Simulation summary

r2SCAN run on Cu₄MgS₅ (I-4, no. 82) finished: volume of the unit cell = 365.2 Å³, number of formula units Z = 2
LDA run on GaPt₂Sc₃ (P4/mmm, no. 123) finished: unit-cell volume (Z = 1) = 102.4 Å³
PBEsol run on Mo₂Ti₃Ta (P4/mmm, no. 123) finished: unit-cell volume (Z = 1) = 97.09 Å³
r²SCAN+rVV10 run on MgBa₂S₂Br₂ (I4/mmm, no. 139) finished: conventional cell volume = 404.3 Å³, number of formula units Z = 2, volume per atom = 28.88 Å³
PBEsol run on RhIrMo₄Nb₂ (Pm, no. 6) finished: unit-cell volume (Z = 1) = 124.4 Å³
r2SCAN run on Ta2W7 (P-1) finished: unit cell volume (9 atoms) = 146.5 Å³
r²SCAN+D3(BJ) run on W₃NbO₈ (R3m, no. 160) finished: unit cell volume (hexagonal axes) = 417.2 Å³, number of formula units Z = 3
r2SCAN run on V₄PdS₈ (P6₃/mmc, no. 194) finished: unit cell volume (26 atoms) = 432.9 Å³
SCAN+rVV10 run on NiZrSi₄ (R-3m, no. 166) finished: unit cell volume (hexagonal axes) = 277.7 Å³, number of formula units Z = 3
mBEEF run on InSrLa₂ (P4/mmm, no. 123) (remark: doubtful: it relaxed to a cell whose proportions differ from the given one's by over 8%) finished: unit cell volume = 157.3 Å³, number of formula units Z = 1
r²SCAN+U run on Ta₄Cu₃O₁₂ (C2/m, no. 12) finished: unit cell volume = 551.0 Å³, number of atoms in the cell = 38, volume per atom = 14.50 Å³
rVV10 run on Mg₄Cl₃FAt₄ (I-42m, no. 121) finished: unit cell volume (Z = 2) = 671.1 Å³
PBEsol run on IrRuSrSe₆ (P312, no. 149) finished: unit cell volume = 202.9 Å³, number of atoms in the cell = 9
r2SCAN run on BBi₃N (P2, no. 3) finished: unit cell volume = 522.4 Å³, number of atoms in the cell = 20
r²SCAN+D4 run on Ga₂AsN (P-4m2, no. 115) finished: volume of the unit cell = 65.22 Å³, number of atoms in the cell = 4, volume per atom = 16.31 Å³
LDA run on PdNiCuGa (I-4m2) finished: conventional cell volume = 96.65 Å³, number of atoms in the cell = 8, volume per atom = 12.08 Å³